DFT results

We ran r2SCAN+rVV10 on TiSeS (space group #10) and found that its volume of the conventional unit cell is 124.3 Å³ and its number of formula units Z is 2.

When Mg₂Zr₂Zn (space group #139) is calculated with PET-OMat-S (machine-learned potential), the unit cell volume (10 atoms) is 208.6 Å³ and the volume per atom is 20.86 Å³.

We ran r2SCAN+rVV10 on CsTaB₆O₁₂ (space group #163) and found that its unit cell volume is 495.2 Å³ and its number of atoms in the cell is 40.

We ran GGA-PBEsol on InAl₂GaO₆ (space group #146) and found that its unit cell volume (hexagonal axes) is 294.7 Å³, its number of formula units Z is 3 and its volume per atom is 9.824 Å³.

We ran PET-OMat-S+D3(BJ) (machine-learned potential) on 1T-HfSe2 (space group P-3m1) and found that its volume of the unit cell (3 atoms) is 72.80 Å³.

We ran DFT-LDA on CdI2-type MgI₂ and found that its cell volume is 94.42 Å³ and its number of formula units Z is 1.

We ran r2SCAN+rVV10 on HfVSnS₆ (space group #8) and found that its unit cell volume is 383.8 Å³ and its number of formula units Z is 2.

When Zn4N2IBr (space group P21) is calculated with GGA-PBE, the volume of the unit cell is 315.4 Å³ and the number of formula units Z is 2.